Simulation summary

formula & symmetry & theory & directionally averaged Drude plasma energy [eV] \\
\hline
NaScSe & P4/nmm & r2SCAN+rVV10, from the Fermi surface & 1.88 \\